Calculated properties

Crystal & Symmetry & System & Theory & Result \\
\hline
Na₂CuF₄ & P2₁/c & calculated at 300 K & DFT-r2SCAN & frequency below which heat is carried in 100 nm grains (50%) 75 cm-1; frequency below which heat is carried in 100 nm grains (90%) 232 cm-1 \\
Rb₆OBr₄ & R-3c & calculated at 300 K & r2SCAN+rVV10 & frequency below which heat is carried in 100 nm grains (50%) 27 cm-1; frequency below which heat is carried in 100 nm grains (90%) 82 cm-1 \\
Sr3YIrO6 & R-3c & at 300 K & DFT-r2SCAN & frequency below which heat is carried in 100 nm grains (50%) 82 cm-1; frequency below which heat is carried in 100 nm grains (90%) 187 cm-1 \\
Ga₂AlCrO₆ & R3 & calculated at 300 K & r2SCAN+U & frequency below which heat is carried in 100 nm grains (50%) 120 cm-1; frequency below which heat is carried in 100 nm grains (90%) 290 cm-1 \\
TiFeIrGa & F-43m & at 600 K & DFT-r2SCAN & frequency below which heat is carried in 100 nm grains (50%) 96 cm-1; frequency below which heat is carried in 100 nm grains (90%) 222 cm-1 \\
melilite Sr₂CoSi₂O₇ & - & calculated at 300 K & r2SCAN+U & frequency below which heat is carried in 100 nm grains (50%) 58 cm-1; frequency below which heat is carried in 100 nm grains (90%) 194 cm-1 \\
Eu₂BN₂Br & R-3m & calculated at 300 K & DFT-r2SCAN & frequency below which heat is carried in 100 nm grains (50%) 62 cm-1; frequency below which heat is carried in 100 nm grains (90%) 95 cm-1 \\
CuBSe2 & C2/m & at 600 K & DFT-r2SCAN & frequency below which heat is carried in 100 nm grains (50%) 72 cm-1 \\